Simulation summary

KBrF$_4$ in I4/mcm, tetragonal
functional: HSE06
net spin moment: 0.00 μB/atom

K3SbSeS3 in R3c
functional: HSE06
calculated smallest direct band-gap energy E$_g$,dir: 3.12 eV

LaNi4Si in Cmmm
functional: r2SCAN
theoretical density: 7.87 g/cm³
ΔE vs. competing phases: -19 meV atom⁻¹
cohesive energy: 5.04 eV/atom
Fermi-level density of states: 0.64 per eV per atom

CaCd$_2$As$_2$ in P$\bar{3}$m1, trigonal
functional: PBEsol
G$_H$: 31.91 GPa
aggregate Young's modulus Y (VRH): 80.48 GPa
C11: 110.0 GPa
C12: 39.74 GPa
C13: 30.82 GPa

WC-type MoP, under an applied pressure of 8 GPa
functional: PBEsol
near-Fermi-level density of states (DOS, window half-width ≈ 0.2 eV): 0.358 states/eV per atom
mean Fermi speed: 6.663 10⁵ m/s
intraband plasma frequency ω$_p$ (isotropic average): 5.742 eV
ħω_p,ab: 5.430 eV
ħω_p,c: 6.322 eV
mean ρ$_0$ × λ over crystal directions: 10.81 10⁻¹⁶ Ω m²

YbBeF$_4$ in I4$_1$/a, tetragonal
functional: HSE06
calculated bandgap: 3.38 eV

BaZrPI in R3m, rhombohedral, (11$\bar{2}$0) surface, 4.1 Å thick film
functional: PBEsol
near-Fermi-level density of states (DOS, window half-width ≈ 0.2 eV): 1.167 states/eV per atom

Lu$_4$S$_5$ in I4/m, tetragonal
functional: r2SCAN
cell volume per atom: 21.3 Å³ per atom